{"formula": "Cs₂Zn₃ZrF₁₂", "sg": "R3̄m", "xc": "GGA-PBE", "volume of the unit cell (hexagonal axes, 54 atoms) [Å³]": 966.1, "volume per atom [Å³]": 17.89}
{"formula": "BaScAuSe₃", "sg": "P2₁/m", "xc": "r²SCAN", "volume of the unit cell [Å³]": 310.5, "number of formula units Z": 2}
{"formula": "Y₂Pt₂Te₅", "sg": "P2₁/m", "xc": "r2SCAN+rVV10", "volume of the unit cell (Z = 8) [Å³]": 2152}
{"formula": "Ga₃SbAs₂", "sg": "I4̄m2", "xc": "LDA", "volume of the unit cell [Å³]": 288.2, "number of atoms in the cell": 12}